Simulation summary

HSE predicts that CdPtVLi (space group #216) has an energy of formation of -0.23 eV per atom.
r²SCAN+U gives RbMoS2O8 (space group #147) an energy of formation of -1.86 eV per atom.